Computed values

tetragonal Pa$_{3}$Pu$_{2}$O$_{9}$ (I$\bar{4}$m2, No. 119); r²SCAN+U; magnetic moment per formula unit 13.00 μB
tetragonal FeRhTeO$_{6}$ (P4$_{2}$nm, No. 102); r²SCAN+U; total magnetic moment per formula unit 0.00 μB
orthorhombic HgCoVO$_{4}$ (Cmcm, No. 63); DFT-r2SCAN (remark: another spin order may be lower); net moment 3.93 μB/formula unit
monoclinic AuAlWO$_{6}$ (P2/c, No. 13); DFT-r2SCAN; total spin moment 0.00 μB per formula unit
orthorhombic Ba$_{4}$Zr$_{5}$O$_{14}$ (Cmmm, No. 65); DFT-r2SCAN; magnetic moment per formula unit 0.00 μB
CaPd2In (Fm-3m); DFT-PBE; total spin moment 0.00 μB per formula unit
tetragonal Hf$_{2}$PdH$_{2}$ (I4/mmm, No. 139); DFT-r2SCAN; magnetic moment 0.00 μB per formula unit
YCoIn4 (Pmma); DFT-r2SCAN; total spin moment per formula unit 0.00 μB
FeCoB2 (P21/m); revTPSS (remark: other calculations of this phase find no net moment); net magnetic moment 1.07 μB/formula unit
trigonal AcCoIrO$_{6}$ (P312, No. 149); r²SCAN+U; M$_{tot}$ 0.00 μB per formula unit
BaPbSb2(PO4)4(P2O7) (P3); r²SCAN+rVV10; M$_{tot}$ 0.00 μB per formula unit
orthorhombic LaAsS$_{3}$ (Pna2$_{1}$, No. 33); DFT-r2SCAN; magnetic moment 0.00 μB per formula unit
monoclinic HfGeS$_{3}$ (P2$_{1}$/m, No. 11); HSE06+D3; net magnetic moment 0.00 μB/formula unit
orthorhombic HfSnS$_{3}$ (Cmc2$_{1}$, No. 36); r²SCAN+rVV10; total spin moment 0.00 μB per formula unit
tetragonal Co$_{4}$NiAl$_{3}$ (P4mm, No. 99); DFT-r2SCAN (remark: another spin order may be lower); magnetic moment 5.38 μB per formula unit
LiNi3O4 (C2/m); r²SCAN+U; magnetic moment 1.00 μB/formula unit